DFT results

With r²SCAN, we obtain for cubic ZrNb3N4 (space group Pm-3m, cubic) a cell volume V of 88.40 Å³ and a number of formula units Z of 1.

Calculations on monoclinic Rb3Pr2SmO6 (space group C2/m, monoclinic) with r²SCAN yield a volume of the unit cell (Z = 2) of 454.3 Å³.

Calculations on orthorhombic Au2AgSn (space group Cmcm, orthorhombic) with PET-OMAD-S (machine-learned potential) yield a cell volume V of 296.5 Å³ and a number of formula units Z of 4.

With MS2, we obtain for tetragonal Ti2MoAl (space group P4/mmm, tetragonal) a volume of the unit cell (Z = 1) of 64.00 Å³.